First-principles data

1. cubic antiperovskite Sr3BiN: the study of doping limits (r²SCAN, against HSE06's band edges) n-type doping limit below the conduction-band bottom -0.866 eV, p-type doping limit above the valence-band top 0.17 eV
2. Al2(CN2)3 (space group #167): the study of doping limits (r²SCAN, against HSE06's band edges) n-type doping limit below the conduction-band bottom 0.47 eV, p-type doping limit above the valence-band top 1.03 eV
3. cubic spinel Ge3N4: the study of doping limits (r²SCAN, against HSE06's band edges) n-type doping limit below the conduction-band bottom -0.28 eV, p-type doping limit above the valence-band top 0.59 eV, higher doping limit 0.59 eV